orthorhombic Sr₃InAlSi₂ (010) surface [Imm2, No. 44], 4.8 Å film by r²SCAN+SOC (remark: doubtful: it includes the strain energy of another functional's geometry) => surface energy 0.77 J/m2
tetragonal TaNb₂Bi [P4₂/mmc, No. 131] by r²SCAN, with independent particles => film's extinction coefficient k at 193 nm 2.33, film's refractive index n at 193 nm 1.85, thickness for an optical density of 3 at 193 nm 46 nm